DFT results

| Formula | Space group | Method | Remark | Result |
|---|---|---|---|---|
| TaMoPt2Al4 | Pmmm | r²SCAN+SOC | - | cell volume 121.5 Å³; number of atoms in the cell 8; volume per atom 15.19 Å³ |
| orthorhombic Co₂Pt | Cmcm | r2SCAN | - | cell volume 149.2 Å³; number of formula units Z 4; volume per atom 12.43 Å³ |
| monoclinic MgV₂O₆ | C2/c | r2SCAN | - | cell volume (Z = 4) 485.6 Å³ |
| CrV3O9 | C2/c | r²SCAN+U | - | cell volume 779.0 Å³; number of atoms in the cell 52 |
| TaNb2MoAs4 | Pmm2 | r2SCAN | - | cell volume 137.4 Å³; number of atoms in the cell 8 |
| Al4Ge3Sb4SiO24 | Cmm2 | r²SCAN+rVV10 | - | cell volume 697.0 Å³; number of formula units Z 2 |
| tetragonal BaBiS₂Br | I4mm | SevenNet-l3i5 (machine-learned potential) | doubtful: it relaxed to a cell whose proportions differ from the given one's by over 8% | cell volume (Z = 2) 387.8 Å³ |
| cubic Rb₂SbBr₆ | Fm3̄m | MACE-MPA-0 (machine-learned potential) | - | cell volume 1356 Å³; number of atoms in the cell 36 |
| rhombohedral Na₂Au₃Ge | R3̄m | r2SCAN | - | cell volume (hexagonal axes) 353.2 Å³; number of atoms in the cell 18; volume per atom 19.62 Å³ |
| orthorhombic LuSeF | Pmmn | r²SCAN+rVV10 | - | cell volume 134.9 Å³; number of formula units Z 2 |
| Zn₂SiO₄ phase II | - | PET-OMat-S (machine-learned potential) | - | cell volume (28 atoms) 330.7 Å³ |
| tetragonal LiCuF₂ | P4/mmm | SevenNet-0 (machine-learned potential) | doubtful: it relaxed to a cell whose proportions differ from the given one's by over 8% | cell volume (4 atoms) 41.50 Å³ |